DFT results

According to r2SCAN, Mn2RhB2 [Cmmm] ([010], [001] shear strain component = +4.5%) has a net magnetic moment of 1.33 μB per atom.
According to r2SCAN+rVV10, MgIn6As4Se4 [F-43m] has a net magnetic moment of 0.00 μB per atom.